Simulation summary

MACE-MPA-0 (machine-learned potential) run on ordered K0.5Li0.5TaO3 (space group R32) finished: unit-cell volume (hexagonal axes, 30 atoms) = 372.0 Å³
r2SCAN meta-GGA run on IrNi4V (space group C2/m) finished: volume of the unit cell (12 atoms) = 137.4 Å³
DFT (PBEsol) run on Re7Ta3 (space group P3m1) finished: unit cell volume = 155.5 Å³, number of formula units Z = 1, volume per atom = 15.55 Å³
r2SCAN meta-GGA run on CoMo16Ni31 (space group Fmm2) finished: cell volume = 2308 Å³, number of atoms in the cell = 192, volume per atom = 12.02 Å³
AM05 run on Na2OSb2Ti2 (space group I4/mmm) finished: volume of the unit cell (14 atoms) = 280.7 Å³
r2SCAN meta-GGA run on CuYCl4 (space group I-4) finished: cell volume V = 339.3 Å³, number of formula units Z = 2
optB86b-vdW run on LiNSr (space group P42/mmc) finished: unit cell volume (Z = 2) = 107.3 Å³
r2SCAN meta-GGA run on K2ZnO2 (space group I4/mmm) finished: conventional cell volume = 199.8 Å³, number of formula units Z = 2
DFT (PBEsol) run on Mn2Cu3 (space group C2/m) finished: conventional cell volume = 119.3 Å³, number of formula units Z = 2, volume per atom = 11.93 Å³
PBEsol+D3(BJ) run on Ca4Se3Te (space group Pm-3m) finished: cell volume = 206.9 Å³, number of formula units Z = 1, volume per atom = 25.86 Å³
DFT-LDA run on ordered In0.25Al0.75P0.75Sb0.25 (space group Pmm2) finished: unit-cell volume = 184.4 Å³, number of atoms in the cell = 8
HSE06 hybrid DFT run on Al4LuNb2 (space group I4/mmm) finished: cell volume V (Z = 2) = 254.2 Å³